Computed values

r²SCAN predicts that Hf (Fm-3m) has an unscreened plasma energy of the conduction electrons of 6.08 eV, an energy of the lowest-lying plasmon of 8.08 eV, a −Re(ε)/Im(ε) at a wavelength of 633 nm of 0.51, an absorptance averaged over the solar spectrum in the opaque limit of 40 %, a visible transmittance T_vis at a film thickness of 10 nm of 35 % and an average interband dielectric loss factor ε″ over the 800–2500 nm band of 23. r²SCAN gives La8CoAl2 (C2/m) a rigidity modulus of 18.5 GPa, an elastic modulus of 48.1 GPa, a Poisson's ratio σ of 0.30, a mass density of 6.17 g cm⁻³, a bulk modulus (K) of 40.0 GPa and a universal elastic anisotropy index of 0.29. r²SCAN gives monoclinic TlBeInF4 (P21/m) a heat of formation of -2.60 eV atom⁻¹. r2SCAN + SOC predicts that cubic holmium phosphide (Fm-3m) (remark: The undoped crystal's own electrons and holes change the coefficient by 10 μV/K or more up to 10²⁰ per cm³ at 300 K, up to 10²¹ at 600 K and up to 10²¹ at 900 K, and the second set's often at heavier doping and lower temperature too. Those values, of which some even have their sign reversed, hang on the overlap, and on giving electrons and holes the same relaxation time. r2SCAN can close a real gap. In the DFT code and without spin-orbit coupling, HSE06 gives these bands no gap) has an intrinsic Seebeck coefficient at 300 K of -4 μV/K, an intrinsic Seebeck coefficient at 600 K of -9 μV/K and an intrinsic Seebeck coefficient at 900 K of -13 μV/K. PBEsol predicts that CuAlSi2O6 (R32) has a volume of 8.3 Å³/atom. HSE06 predicts that Sb on Te's site in KCu3Te2 (C2/m) (site 4i at 0.2 0 0.7) has a (0/−1) charge transition level above the VBM of 0.03 eV and a (0/−1) charge transition level below the CBM of 1.33 eV. PBE0 gives Zr-site La complexed with Hf-site Mg (La_Zr–Mg_Hf) in HZO (Pc) (atomically ordered alloy) an E_bind ((La_Zr-Mg_Hf)^-3 formed from La_Zr^-1 + Mg_Hf^-2, positive means attraction) of -0.19 eV. r²SCAN predicts that rhombohedral Nb2V3Ga (R-3m) has a real part of the dielectric constant at a wavelength of 633 nm of -4.1 and an imaginary permittivity ε″ at 633 nm of 31. r²SCAN predicts that trigonal LaAlTeO6 (P-31c) (600 K) has an a-axis lattice thermal conductivity of a single 100 nm grain of 3.6 W/m-K, a b-axis κ_ph within one 100 nm crystallite of 3.6 W/m-K and an intragranular κ_lat along the c axis (grain size 100 nm) of 2.6 W/m-K. HSE06 gives the (001) surface plane of triclinic Bi6MgNb3O18 (P1) (top layer O, then O and Nb2O, from the bulk band edges) a surface EA of 6.28 eV. r²SCAN predicts that HfFeB4 (Cmmm) has an average volume of hafnium atoms by Bader partitioning of 11.2 Å3, an average volume of iron atoms by Bader partitioning of 9.1 Å3 and an average volume of boron atoms by Bader partitioning of 7.9 Å3. r²SCAN gives tetragonal BaSc2As2O (P4/mmm) a real part of the dielectric constant at a wavelength of 633 nm of 8.7 and an imaginary permittivity ε″ at 633 nm of 5.2. r²SCAN gives tetragonal La2HfIr4Si3 (P-4m2) an average interband dielectric loss factor ε″ over the 800–2500 nm band of 25. r²SCAN predicts that olivine Tm2ZnS4 has a second-order elastic constant C44 of 34.5 GPa, a second-order elastic constant C55 of 34.1 GPa and a second-order elastic constant C66 of 31.6 GPa. HSE06 predicts that the (11-20) surface plane of rhombohedral lithium hexahydroaluminate (R-3) (top layer half a layer of Li, then 2 H, from the bulk band edges) has a surface EA of 0.47 eV. r2SCAN+rVV10 gives tetragonal LaRuSb2 (P4/nmm) a D(E_F) with spin-orbit interaction of 0.43 per eV per atom. r²SCAN gives cubic Cs2TlPdF6 (Fm-3m) a minimum palladium–fluorine bond distance d_min of 2.05 Å, a minimum thallium–fluorine bond distance d_min of 2.57 Å and a minimum cesium–fluorine bond distance d_min of 3.28 Å. r2SCAN + SOC gives holes in Mg4SnGe (R-3m) (remark: The undoped crystal's own electrons and holes change the coefficient by 10 μV/K or more up to 10¹⁹ per cm³ at 300 K, up to 10¹⁹ at 600 K and up to 10²⁰ at 900 K, and the second set's often at heavier doping and lower temperature too. Those values, of which some even have their sign reversed, hang on the gap, and on giving electrons and holes the same relaxation time. r2SCAN usually makes a gap too narrow. HSE06 gives these bands a gap of 0.13 eV) a Seebeck coefficient (1e+18 cm⁻³ doping, 300 K) of 16 μV/K, a Seebeck coefficient (1e+19 cm⁻³ doping, 300 K) of 161 μV/K, a Seebeck coefficient (1e+20 cm⁻³ doping, 300 K) of 91 μV/K and a Seebeck coefficient (1e+21 cm⁻³ doping, 300 K) of 32 μV/K. r²SCAN gives hexagonal NbRuGa (P-62m) a V_zz at the Nb nucleus of 2.41 ×10²¹ V/m², an asymmetry parameter of the electric field gradient at Nb of 0.87, a Nb quadrupolar coupling constant C_Q (absolute value) of 18.6 MHz, a highest ν_NQR(Nb) of 2.91 MHz, a V_zz at the Ga nucleus of 6.90 ×10²¹ V/m² and an asymmetry parameter of the electric field gradient at Ga of 0.04. HSE06 predicts that Al-site Si (Si_Al) (site 2 of 3) in orthorhombic Ga5Al3AsSb7 (Pmm2) (1 in every 6 substituted) has a calculated widest DOS gap near the Fermi level E_F of 0.812 eV and a calculated gap between the highest occupied and lowest unoccupied levels of 0.000 eV. r2SCAN+rVV10 gives RaPuCl6 (R-3) an E_hull of 52 meV/atom, a cohesive energy of the solid of 4.06 eV atom⁻¹, a mass density of 4.36 g cm⁻³ and a formation energy with SOC of -2.424 eV atom⁻¹. PET-MAD-S 1.6+D3(BJ) (machine-learned potential) gives Zn2Cd2SSeTe2 (P-4) (2 + 2 superlattice) a heat of formation of -0.68 eV atom⁻¹. r2SCAN+rVV10 predicts that tetragonal MgZnTe2 (I-42d) has a Zn quadrupolar coupling constant C_Q (absolute value) of 0.721 MHz, a highest ν_NQR(Zn) of 0.216 MHz, a V_zz at the Te nucleus of -10.8 ×10²¹ V/m² and an asymmetry parameter of the electric field gradient at Te of 0.95. r2SCAN+U predicts that triclinic LiCrBO3 (P-1) has a heat of formation of -2.31 eV atom⁻¹.